Calculated properties

[WC] elpasolite Rb2NaCuF6, copper-site cadmium (CdCu), 1 in every 4 substituted (remark: doubtful: the moment doesn't fit the electron count, so bands are partly filled on this k-mesh): net μ_spin per cell = 6.507 μB, highest spin moment of any atom = 0.998 μB